Within r2SCAN + SOC, cubic SnBaO3 (Pm-3m, No. 221) is found to have an intrinsic Seebeck coefficient at 900 K with DOS scattering of -810 uV/K.
Within hybrid DFT (HSE06), Ag2HgF5 (C2/c) is found to have a maximum absolute local magnetic moment on Ag (atomic-sphere integration) of 0.32 Bohr magnetons and a maximum absolute local magnetic moment on F (atomic-sphere integration) of 0.12 Bohr magnetons.
CdMg5O6 (C2/m, No. 12) was studied in DFT (r2SCAN), where its heat of formation equals -2.63 eV/atom.
Ti2Mg4O3N3 (P-3m1, No. 164) was studied in DFT (PBEsol), where its crystallographic density Dx equals 4.15 g/cm3, its decomposition energy ΔEd (compound minus competing phases) equals 2 meV/atom and its density of states at the Fermi energy equals 0.12 per eV per atom.
Within DFT (r2SCAN), AlGaAg3 (Cmcm, No. 63) is found to have an Ag-4d N(EF) per eV per Ag atom of 0.046, a Ga-4s N(EF) per eV per Ga atom of 0.11, a Ga-4p N(EF) per eV per Ga atom of 0.32 and an Al-3p N(EF) per eV per Al atom of 0.32.
Cu3AsO4 (I-42m, No. 121) was studied in DFT (r2SCAN), where its wavelength at the reflectance minimum equals 420 nm and its reflectance R(λ_dip) equals 11 %.
Within TASK, Hf2SnGeO8 (Cmm2) is found to have an average electron effective mass of 0.58 mₑ.
Bi3AgPd4Sr2 (P-4m2, No. 115) was studied in r2SCAN+rVV10, where its V/N equals 24.0 Å3/atom.
rock-salt TaC (+3% uniaxial strain along [110]) was studied in r2SCAN+SOC (remark: doubtful), where its total energy per atom referenced to zero strain equals 14.04 meV/atom.
SbAsSe3 (P2_1/m, No. 11) was studied in r2SCAN+rVV10 shifted to the HSE06 gap, where its computed offset of the absorption onset above the band gap equals 0.23 eV, its direct absorption edge (α = 10 μm⁻¹) equals 1.15 eV, its direct contribution to the absorption coefficient at 589 nm equals 32 per μm and its ideal solar cell efficiency for a 0.5 μm thick absorber with direct absorption only equals 14.9 %.
Fe2Dy2Si2C (C2/m, No. 12) was studied in DFT (r2SCAN), where its resistivity–mean free path product along the worst axis equals 70.6 ×10⁻¹⁶ Ω m².
Within r2SCAN+U+rVV10, CoNi5Br12 (C2/m, No. 12) is found to have an asymptotic Curie temperature of 31 K.